First-principles data

compound  space group  theory  result
BaSrMgRh  R3m  r2SCAN+rVV10  energy above hull 83 meV/atom; cohesive energy 3.12 eV/atom; states at Fermi level 0.66 per eV per atom; unenhanced Sommerfeld coefficient 6.20 mJ/(mol K²); density 4.03 g/cm³
SrFeCuAs2  I-4m2  DFT (r2SCAN)  energy above hull 0.0 meV/atom; cohesive energy 3.86 eV/atom; states at Fermi level 0.10 per eV per atom; unenhanced Sommerfeld coefficient 1.15 mJ/(mol K²); density 5.96 g/cm³
YCu11Zn  C2/m  DFT (r2SCAN)  energy above hull 18 meV/atom; cohesive energy 3.82 eV/atom; states at Fermi level 0.32 per eV per atom; unenhanced Sommerfeld coefficient 10.0 mJ/(mol K²); density 8.35 g/cm³
SrIr2Al2  P4/nmm  DFT (r2SCAN)  energy above hull 50 meV/atom; cohesive energy 5.42 eV/atom; states at Fermi level 0.33 per eV per atom; unenhanced Sommerfeld coefficient 3.95 mJ/(mol K²); density 9.22 g/cm³; formation energy with spin-orbit coupling -0.755 eV/atom
YPt2Al  P63/mmc  DFT (r2SCAN)  energy above hull 18 meV/atom; cohesive energy 6.03 eV/atom; states at Fermi level 0.49 per eV per atom; unenhanced Sommerfeld coefficient 4.56 mJ/(mol K²); density 11.27 g/cm³; formation energy with spin-orbit coupling -1.234 eV/atom
Ti4RhIr3  I4/mmm  DFT (r2SCAN)  energy above hull 21 meV/atom; cohesive energy 6.60 eV/atom; states at Fermi level 0.98 per eV per atom; unenhanced Sommerfeld coefficient 18.40 mJ/(mol K²); density 12.19 g/cm³; formation energy with spin-orbit coupling -0.900 eV/atom
NiPd14Cu  Amm2  DFT (r2SCAN)  energy above hull 26 meV/atom; cohesive energy 4.12 eV/atom; states at Fermi level 1.01 per eV per atom; unenhanced Sommerfeld coefficient 38.1 mJ/(mol K²); density 11.46 g/cm³
Rb4NaPu3O8  R-3m  DFT (r2SCAN)  energy above hull 0.0 meV/atom; cohesive energy 4.84 eV/atom; states at Fermi level 0.55 per eV per atom; unenhanced Sommerfeld coefficient 20.8 mJ/(mol K²); density 7.15 g/cm³; formation energy with spin-orbit coupling -2.570 eV/atom
LaMgPd2Al  I-4m2  DFT (r2SCAN)  energy above hull 41 meV/atom; cohesive energy 4.24 eV/atom; states at Fermi level 0.52 per eV per atom; unenhanced Sommerfeld coefficient 6.15 mJ/(mol K²); density 6.51 g/cm³
Hf3GeC  Cmcm  DFT (r2SCAN)  energy above hull 6 meV/atom; cohesive energy 6.98 eV/atom; states at Fermi level 0.45 per eV per atom; unenhanced Sommerfeld coefficient 5.25 mJ/(mol K²); density 12.34 g/cm³; formation energy with spin-orbit coupling -0.870 eV/atom
Ta4InC2S  P-6m2  DFT (r2SCAN)  energy above hull 100 meV/atom; cohesive energy 7.19 eV/atom; states at Fermi level 0.32 per eV per atom; unenhanced Sommerfeld coefficient 6.16 mJ/(mol K²); density 12.74 g/cm³; formation energy with spin-orbit coupling -0.635 eV/atom
IrPdSn2  Pmc21  DFT (r2SCAN)  energy above hull 0.0 meV/atom; cohesive energy 4.83 eV/atom; states at Fermi level 0.26 per eV per atom; unenhanced Sommerfeld coefficient 2.44 mJ/(mol K²); density 11.48 g/cm³; formation energy with spin-orbit coupling -0.373 eV/atom